Al4 Cu1 Ru3 (space group #47) by r2SCAN meta-GGA => cell volume 105.3 Å³, number of formula units Z 1, volume per atom 13.16 Å³
Cu1 Sb1 Sr1 (space group #129) by PBEsol+D3(BJ) => volume of the unit cell (Z = 2) 140.4 Å³
B₂O₃ (diboron trioxide) (space group #193) by r2SCAN+rVV10 => unit cell volume (Z = 6) 395.4 Å³
V15N16 (space group P-6m2) by r2SCAN meta-GGA => volume of the conventional unit cell (31 atoms) 263.2 Å³
AlW3O8 (space group P-1) by r2SCAN+U => unit-cell volume 256.3 Å³, number of formula units Z 2
LuCuO3 (space group C2/m) by r2SCAN+U => volume of the conventional unit cell 117.8 Å³, number of formula units Z 2
Pd4 Pt1 Sr1 (space group #65) by DFT (PBE) => unit cell volume (Z = 2) 228.4 Å³
Ga1 Li1 Se4 Zn2 (space group #121) by DFT (PBEsol) => cell volume 360.1 Å³, number of atoms in the cell 16
PdCoSi (space group P-62m) by r2SCAN meta-GGA => cell volume V (Z = 3) 111.1 Å³
Hg2 Se1 Te1 (space group #122) by Stillinger-Weber (force field) => cell volume V 493.0 Å³, number of formula units Z 4
Cu1 Ge2 N3 (space group #36) by r2SCAN meta-GGA => cell volume 292.3 Å³, number of atoms in the cell 24
C1 Li2 Se3 (space group #193) by DFT (PBE) => unit cell volume (Z = 2) 230.1 Å³, volume per atom 19.18 Å³
TiBr₂ (titanium(II) bromide) (space group #164) by r2SCAN+D3 => unit-cell volume (3 atoms) 77.97 Å³
Hg2 Pb3 S4 Se1 (space group #119) by MACE-MPA-0 (machine-learned potential) => unit-cell volume (20 atoms) 664.0 Å³, volume per atom 33.20 Å³
RaGa2Ge2 (space group I4/mmm) by r2SCAN+rVV10 => unit-cell volume 243.6 Å³, number of atoms in the cell 10
Li15 Mg2 Si3 (space group #166) by DFT (PBE) => conventional cell volume (hexagonal axes) 981.0 Å³, number of formula units Z 3